First-principles data

## BaNi2Sb2 [I4/mmm]
PBEsol results
net magnetic moment: 0.00 μB per formula unit

## Ti$_2$NbMn$_2$ [Cmcm]
r2SCAN results
net magnetic moment: 0.27 μB per formula unit